## SnSb3Te6 [Cm]
r2SCAN+rVV10 results
stacking period per layer in the parent crystal: 10.38 angstrom
min. interlayer contact length: 3.84 angstrom

## orthorhombic Ba₂SrIr [Cmcm]
r2SCAN+rVV10 results
stacking period per layer in the parent crystal: 7.21 angstrom
min. interlayer contact length: 4.51 angstrom